formula & symmetry & theory & result \\
\hline
Hg$_2$CdTe$_2$I$_2$ & I2$_1$2$_1$2$_1$, No. 24 & r2SCAN+rVV10 & atomic volume 36 Å^3/atom \\
Y4FeGa12 & Im-3m & r2SCAN & E$_f$ -0.6 eV atom⁻¹ \\